Computed values

(211)-oriented CsNbTeO₆ surface in P4₁22 / DFT (r2SCAN) (remark: may be polar) / E_surf: 1.15 J/m2